First-principles data

crystal & symmetry & system & method & remark & result \\
\hline
triclinic Ce₂CuBr₈ & P1 & - & r²SCAN+rVV10 & - & magnetisation 0.032 T; spin polarisation at Fermi level -33 % \\
CuPt-ordered Ga₂AsP & R3m & - & HSE06+SOC & - & undoped Seebeck coefficient (900 K) -320 μV/K \\
trigonal SrZn₂As₂ & P-3m1 & temperature: 600, bands: hse06, carriers: electrons, doping: 19 & r²SCAN's bands fitted to HSE06's (with spin-orbit coupling) & - & band gap of the bands used, in HSE06 with spin-orbit coupling 1.05 eV \\
Sn2Pt2S5Se3 & Pm & neutral Sn vacancy (next to 5 S and 1 Se), 24-atom cell, from the pure elements & PET-MAD-S 1.6+D3(BJ) (machine-learned potential) & - & defect formation energy 5.38 eV \\
hexagonal Ba₂CuZn(0001) slab & P6₃/mmc & - & RPBE & - & adsorption energy of H by RPBE -0.35 eV \\
orthorhombic Ra₃USe₇ & Imm2 & - & r²SCAN+rVV10 & - & energy above hull 18 meV/atom; cohesive energy 4.42 eV/atom; density 6.82 g/cm³; formation energy with spin-orbit coupling -1.699 eV/atom \\
B2 RhIn & - & -3% biaxial strain in the (001) plane, other dimensions held & DFT-r2SCAN & - & density of states within about 0.2 eV of the Fermi level 0.401 states/eV per atom; mean Fermi velocity 5.471 10⁵ m/s; energy relative to the unstrained cell 33.17 meV/atom; mean in-plane stress, positive in tension -11.88 GPa \\
tetragonal BaCo₂Si₂ & I4/mmm & - & DFT-r2SCAN & - & mean Bader basin volume (Ba) 25.5 Å³; mean Bader basin volume (Co) 15.1 Å³; mean Bader basin volume (Si) 18.9 Å³ \\
Sr2PdAu & P21/m & - & DFT-r2SCAN & - & absorption of a small sphere in water (400 to 700 nm) 25 μm²/μm³; absorption of a small sphere in water (700 to 1350 nm) 9.4 μm²/μm³ \\
monoclinic Ca₂Ge₃O₈ & C2/m & Caᵢ, in the growth that favours it most & r²SCAN with HSE06 band edges & further charges may be stable & formation energy with Fermi level at valence band top (charge +2) -2.36 eV \\
P-3m1 Rb₂PtC₂ (11-20) covered by Fm-3m K₂Pt (111) & - & - & r²SCAN+rVV10 & - & work of separation 0.49 J/m²; shortest distance across 3.03 Å; interface dipole -0.23 eV \\
trigonal CaRhO₆Br & P312 & +1.2% biaxial strain in the (0001) plane & CHGNet 0.3.0 (machine-learned potential) & - & volume 13.3 Å³/atom \\
triclinic AgBi₆O₄(PO₄)₄ & P-1 & - & DFT-r2SCAN & - & electrons per atom (filled shells, P 3p) 1.0; band centre from the valence band top (filled shells, P 3p) -5.31 eV; electrons per atom (filled shells, O 2p) 5.0; band centre from the valence band top (filled shells, O 2p) -2.98 eV \\
trigonal GaSiS₃ & P-31m & - & r²SCAN+SOC & - & undoped conductivity over relaxation time (900 K) 0.00066 ×10¹⁸ per Ω m s \\
rock-salt cadmium oxide & - & -0.75% biaxial strain in the (110) plane & DFT-PBEsol & - & lowest optical phonon at the zone centre (negative if imaginary) 248.2 cm⁻¹ \\
orthorhombic Ca₂Au₃Ga & Pmm2 & - & DFT-r2SCAN & - & colour CIELAB (L*) 75; colour CIELAB (a*) 6; colour CIELAB (b*) -5; colour CIELAB (C*) 8 \\